DFT results

Crystal, Symmetry, System, Functional, Remark, Result
NiPtP, P21/m, -, DFT-r2SCAN, -, "ħω_p (intraband, unscreened) 5.16 eV; minimum unscreened plasma energy over polarizations 4.85 eV; lowest-energy plasmon 20.31 eV; plasmonic quality factor −ε1/ε2 at 633 nm 0.08; αs (opaque sample) 44 %; visible transmittance T_vis at a film thickness of 10 nm 28 %"
Sc4GeTeSe2, P2/m, -, DFT-r2SCAN, -, shortest Sc–Ge bond length 2.69 Å; shortest Sc–Se bond length 2.69 Å; shortest Sc–Te bond length 2.88 Å
manganese chromium titanium oxide MnCrTiO6, P4_2nm, -, r2SCAN+U, -, avg. spin mag. moment per Mn (own + induced) 3 Bohr magnetons; avg. spin mag. moment per Cr (own + induced) 2 Bohr magnetons
Pb6SiO8, P6_3mc, -, DFT-r2SCAN, -, mass per unit volume 7.73 g/cm^3; formation energy with respect to competing phases 15 meV/atom; cohesive energy 4.56 eV per atom
CaCu4Al6, P-6m2, -, DFT-r2SCAN, "metallic, and in good metals electrons carry most of the heat", ratio of bulk to shear moduli (K/G) 1.96; longitudinal elastic wave velocity (vl) 6.15 km/s; transverse sound velocity 3.39 km/s; mean sound speed 3.77 km/s; Debye temp. 450 K; glass limit of κ_lat 1.2 W/m·K
Ag2GeSiS4, Pmn2_1, -, r2SCAN shifted to the HSE06 gap, -, calculated absorption onset relative to the band gap 0.45 eV; direct absorption onset at α = 10 μm⁻¹ 3.05 eV; direct absorption coefficient at 589 nm 0.00 per μm; theoretical maximum power conversion efficiency of a 0.5 μm thick solar cell from direct absorption 4.3 %
YZrGa6, P4/mmm, -, DFT-r2SCAN, -, interband ε2 at 3 eV 16; interband ε2 at 5 eV 8.5
intermetallic Mg5Pd6Zn, Immm, -, DFT-r2SCAN, -, real dielectric function ε1(633 nm) -8.8; imaginary permittivity ε″ at 633 nm 7.9
intermetallic MgIr2Ga, P4/mmm, -, DFT-r2SCAN, -, lowest q = 0 optical phonon frequency ν_opt (minus sign if imaginary) 90.96 cm-1
Y2(SO4)3, R-3c, -, DFT-r2SCAN, -, total magnetic moment per atom 0.00 μB per atom
potassium manganese fluoride K4Mn3F12, I4_1/amd, -, DFT-HSE06, -, calculated min. direct gap 3.01 eV
ordered GeTe0.25Se0.75, Pmn2_1, electrons in the conduction band, HSE06+SOC, -, thermoelectric power at 900 K and a carrier density of 1e+18 cm⁻³ -209 μV K⁻¹; thermoelectric power at 900 K and a carrier density of 1e+19 cm⁻³ -440 μV K⁻¹; thermoelectric power at 900 K and a carrier density of 1e+20 cm⁻³ -265 μV K⁻¹; thermoelectric power at 900 K and a carrier density of 1e+21 cm⁻³ -128 μV K⁻¹